Calculated properties

titanium aluminum boride (Ti₂AlB₆) (R-3m); DFT (LDA); formation enthalpy: -0.76 eV per atom